DFT results

r2SCAN run on triclinic ZrHf7O16 (P-1, #2) finished: E_f = -3.79 eV per atom
r2SCAN+rVV10 run on rhombohedral Sc2AsTe (R-3m, #166) finished: E_f = -1.53 eV per atom
PET-MAD-S 1.6+D3(BJ) (machine-learned potential) run on Ga2Al4P3As3 (P-4m2) finished: E_f = -0.59 eV per atom
HSE06 run on Cs2CuAsCl6 (Fm-3m) finished: E_f = -1.25 eV per atom
revPBE run on Ca3Cr2Si3O12 (Ia-3d) finished: E_f = -2.59 eV per atom; vs observed: formation enthalpy -6034.6 kJ/mol (uvarovite, 298 K)
r2SCAN run on cubic Cr4GaAuS8 (F-43m, #216) finished: E_f = -0.92 eV per atom
r2SCAN+rVV10 run on triclinic C12H16Cl2N4O5 (P-1, #2) finished: E_f = -0.47 eV per atom
PBEsol+D3(BJ) run on triclinic Sn2Si3GeSe12 (P1, #1) (remark: doubtful: it includes the strain energy of another functional's geometry) finished: E_f = -0.21 eV per atom
r2SCAN run on Sm6IO12 (R-3) finished: E_f = -3.07 eV per atom
r2SCAN run on alpha-calcium diphosphate finished: E_f = -3.00 eV per atom; vs observed: formation enthalpy -3336.7 kJ/mol, or -3.1439 eV/atom (α, 298 K)
r2SCAN run on CoNi4Si10 (C2/m) finished: E_f = -0.39 eV per atom
r2SCAN+U run on rhombohedral CeNiB2O6 (R-3, #148) finished: E_f = -2.70 eV per atom
PET-OMat-S (machine-learned potential) run on tetragonal Al8NiCoPt2Ru4 (I4/mmm, #139) finished: E_f = -0.78 eV per atom
mBEEF run on tetragonal V2TaZrGeSi (P4mm, #99), 1 + 1 superlattice (remark: doubtful: it includes the strain energy of another functional's geometry) finished: E_f = -0.59 eV per atom
r2SCAN+rVV10 run on monoclinic ZnHfP (Pm, #6) finished: E_f = -0.92 eV per atom
r2SCAN run on rhombohedral CoFeMgSc3 (R3m, #160) finished: E_f = 0.03 eV per atom
r2SCAN run on tetragonal AlReSi (P4/nmm, #129) finished: E_f = -0.53 eV per atom
SCAN run on tetragonal NbGaSr2O6 (I4/m, #87) finished: E_f = -3.04 eV per atom
r2SCAN run on orthorhombic ZnAu2Mg3 (Cmmm, #65) finished: E_f = -0.45 eV per atom
SCAN+rVV10 run on monoclinic TiLa2CaP4 (P2/m, #10) (remark: doubtful: it includes the strain energy of another functional's geometry) finished: E_f = -1.39 eV per atom
r2SCAN+rVV10 run on monoclinic CsSbCl6 (cesium hexachloroantimonate) (C2/c, #15) finished: E_f = -1.40 eV per atom
r2SCAN run on orthorhombic Ta2ZrSi (Cmcm, #63) finished: E_f = -0.51 eV per atom
r2SCAN run on thiospinel Ir2CuS4 (Fd-3m, #227) finished: E_f = -0.49 eV per atom
r2SCAN run on rhombohedral NiCoSi4 (R-3m, #166) finished: E_f = -0.42 eV per atom
SOGGA run on orthorhombic GaFeCr2 (Immm, #71) (remark: doubtful: it includes the strain energy of another functional's geometry) finished: E_f = -0.07 eV per atom
LDA run on monoclinic C4H9NO4S (Pc, #7) (remark: doubtful: it includes the strain energy of another functional's geometry) finished: E_f = -0.77 eV per atom
r2SCAN+rVV10 run on monoclinic Nb4Bi5NaO18 (Cm, #8) finished: E_f = -2.27 eV per atom
r2SCAN run on tetragonal Au2Ca5Ge (I4/mcm, #140) finished: E_f = -0.70 eV per atom
HSE06 run on tetragonal CuNi2Hf (I-4m2, #119) (remark: doubtful: it includes the strain energy of another functional's geometry) finished: E_f = -0.34 eV per atom
r2SCAN run on hexagonal ZrHfGe (P-62m, #189) finished: E_f = -0.77 eV per atom
r2SCAN run on Ag2SiSeTe2 (Cmc21) finished: E_f = -0.15 eV per atom
vdW-DF run on tetragonal Ir2LaB2C (I4/mmm, #139) (remark: doubtful: it includes the strain energy of another functional's geometry) finished: E_f = -0.62 eV per atom